First-principles data

When IrCuAl3 intermetallic (P3m1, no. 156) is calculated with DFT-PBE, the formation energy from the elements is -0.58 eV per atom.